With rVV10, we obtain for ZrSn4S10 in C2/m, no. 12 a conventional cell volume of 707.9 Å³ and a number of formula units Z of 2.
Calculations on Ca2SnPbAsP in P4mm with HSE06 hybrid DFT yield a conventional cell volume of 163.9 Å³ and a number of formula units Z of 1.
With r2SCAN meta-GGA, we obtain for Ti4IrAu in P4/mmm, no. 123 a unit cell volume (6 atoms) of 97.17 Å³.
Calculations on AlSn2NbO6 in Amm2, no. 38 with DFT (PBEsol) yield a unit-cell volume of 245.6 Å³ and a number of formula units Z of 2.
With r2SCAN+U, we obtain for K2Fe6O9 in C2, no. 5 a conventional cell volume (34 atoms) of 509.7 Å³.
Calculations on Ta3NbPd8 in C2/m, no. 12 with PET-MAD-S 1.6 (machine-learned potential) yield a unit cell volume (24 atoms) of 372.4 Å³.
With SevenNet-l3i5 (machine-learned potential), we obtain for Na2Te in P63/mmc, no. 194 a unit-cell volume of 175.0 Å³ and a number of atoms in the cell of 6.
Calculations on Ca2AsN3 in Cmce, no. 64 with r2SCAN meta-GGA yield a volume of the unit cell of 659.5 Å³, a number of atoms in the cell of 48 and a volume per atom of 13.74 Å³.
Calculations on ferroelectric LiTaO3 in R3c with CHGNet 0.3.0 (machine-learned potential) yield a volume of the conventional unit cell (hexagonal axes) of 328.1 Å³ and a number of formula units Z of 6.
Calculations on PdNi2Ga in P4/mmm, no. 123 with DFT (PBEsol) yield a volume of the unit cell of 48.74 Å³, a number of atoms in the cell of 4 and a volume per atom of 12.19 Å³.
With DFT (PBEsol), we obtain for Mg2TiO4 in P-3m1, no. 164 a volume of the conventional unit cell of 158.5 Å³ and a number of formula units Z of 2.
Calculations on Mn2CrAs2O9 in Iba2, no. 45 with PBE+U yield a unit-cell volume (Z = 4) of 878.6 Å³.
With r2SCAN meta-GGA, we obtain for Y3Ru in Pnma, no. 62 a unit-cell volume of 429.6 Å³, a number of formula units Z of 4 and a volume per atom of 26.85 Å³.
With DFT (PBEsol), we obtain for CuGePS in R3m a conventional cell volume (hexagonal axes) of 221.2 Å³ and a number of formula units Z of 3.
Calculations on TaO3 in Pm-3m, no. 221 with MACE-MPA-0 (machine-learned potential) yield a conventional cell volume (4 atoms) of 62.68 Å³.
Calculations on Ba2AuP in Fm-3m, no. 225 with DFT-LDA yield a unit cell volume (Z = 4) of 454.5 Å³.